{"compound": "UBaTe4", "space_group": "C2/m", "system": "temperature: 600 K", "method": "r²SCAN+rVV10", "remark": "metallic, and in good metals electrons carry most of the heat; the lattice part leaves out scattering by electrons, so may be too high", "lattice thermal conductivity along the a axis [W/(m K)]": 0.48, "lattice thermal conductivity along the b axis [W/(m K)]": 0.86, "lattice thermal conductivity along [001] [W/(m K)]": 0.51}
{"compound": "Cu3LaS3", "space_group": "R-3", "system": "temperature: 300 K", "method": "r2SCAN meta-GGA", "κL [W/(m K)]": 1.4, "isotopically pure lattice thermal conductivity [W/(m K)]": 1.4, "lattice thermal conductivity at a grain size of 100 nm [W/(m K)]": 1.1, "phonon thermal diffusivity Dph [mm²/s]": 0.68, "heat capacity at constant volume (Cv) [MJ/(m³ K)]": 2.06, "heat-capacity-weighted relative anharmonic linewidth (% of phonon frequency)": 5.1}
{"compound": "MgSrBaTe3", "space_group": "Pnma", "system": "temperature: 300 K", "method": "r²SCAN+rVV10", "κL [W/(m K)]": 1.0, "isotopically pure lattice thermal conductivity [W/(m K)]": 1.1, "lattice thermal conductivity at a grain size of 100 nm [W/(m K)]": 0.85, "phonon thermal diffusivity Dph [mm²/s]": 0.89, "heat capacity at constant volume (Cv) [MJ/(m³ K)]": 1.14, "heat-capacity-weighted relative anharmonic linewidth (% of phonon frequency)": 1.7}
{"compound": "2H-NbLiS2", "space_group": "P6_3/mmc", "system": "temperature: 300 K", "method": "r2SCAN meta-GGA", "lattice thermal conductivity along the a axis [W/(m K)]": 19, "lattice thermal conductivity along the b axis [W/(m K)]": 19, "lattice thermal conductivity along [001] [W/(m K)]": 2.6}
{"compound": "TaCu3Te3Se", "space_group": "R3m", "system": "temperature: 300 K", "method": "r²SCAN+rVV10", "lattice thermal conductivity along the a axis [W/(m K)]": 4.9, "lattice thermal conductivity along the b axis [W/(m K)]": 4.9, "lattice thermal conductivity along [001] [W/(m K)]": 4.9}
{"compound": "Ruddlesden–Popper Sr3Ti2O7", "space_group": "I4/mmm", "system": "at 300 K", "method": "r2SCAN meta-GGA", "lattice thermal conductivity along the a axis [W/(m K)]": 5.7, "lattice thermal conductivity along the b axis [W/(m K)]": 5.7, "lattice thermal conductivity along [001] [W/(m K)]": 2.9}
{"compound": "NdP5", "space_group": "P2_1/m", "system": "temperature: 300 K", "method": "r2SCAN meta-GGA", "lattice thermal conductivity along the a axis [W/(m K)]": 4.8, "lattice thermal conductivity along the b axis [W/(m K)]": 8.0, "lattice thermal conductivity along [001] [W/(m K)]": 7.0}
{"compound": "SrMnP2O7 (strontium manganese pyrophosphate)", "space_group": "P2_1/c", "system": "temperature: 600 K", "method": "r²SCAN+U", "lattice thermal conductivity along the a axis [W/(m K)]": 1.4, "lattice thermal conductivity along the b axis [W/(m K)]": 1.5, "lattice thermal conductivity along [001] [W/(m K)]": 1.1}
{"compound": "BiInGa2S6", "space_group": "C2/c", "system": "at 300 K", "method": "r2SCAN meta-GGA", "lattice thermal conductivity along the a axis [W/(m K)]": 1.0, "lattice thermal conductivity along the b axis [W/(m K)]": 1.1, "lattice thermal conductivity along [001] [W/(m K)]": 1.4}
{"compound": "Mn2BaP2", "space_group": "I4/mmm", "system": "temperature: 300 K", "method": "r2SCAN meta-GGA", "κL [W/(m K)]": 5.7, "isotopically pure lattice thermal conductivity [W/(m K)]": 5.7, "lattice thermal conductivity at a grain size of 100 nm [W/(m K)]": 3.9, "phonon thermal diffusivity Dph [mm²/s]": 3.2, "heat capacity at constant volume (Cv) [MJ/(m³ K)]": 1.80, "heat-capacity-weighted relative anharmonic linewidth (% of phonon frequency)": 0.98}
{"compound": "AgSnO5As", "space_group": "C2/c", "system": "temperature: 300 K", "method": "r2SCAN meta-GGA", "κL [W/(m K)]": 2.1, "isotopically pure lattice thermal conductivity [W/(m K)]": 2.1, "lattice thermal conductivity at a grain size of 100 nm [W/(m K)]": 1.7, "phonon thermal diffusivity Dph [mm²/s]": 0.86, "heat capacity at constant volume (Cv) [MJ/(m³ K)]": 2.40, "heat-capacity-weighted relative anharmonic linewidth (% of phonon frequency)": 3.5}
{"compound": "Al4Sc2Ba6O15", "space_group": "P2/c", "system": "temperature: 300 K", "method": "r2SCAN meta-GGA", "lattice thermal conductivity along the a axis [W/(m K)]": 1.8, "lattice thermal conductivity along the b axis [W/(m K)]": 1.8, "lattice thermal conductivity along [001] [W/(m K)]": 2.1}